First-principles data

AgCu2NbSe4 (space group P-42m), niobium-on-copper antisite defect, in the growth that favours it most by r2SCAN+rVV10 with HSE06 band edges => defect formation energy at mid-gap 3.11 eV
BaLaFeO4 (space group I4mm) by HSE06 => magnetization M 0.71 Bohr magnetons per atom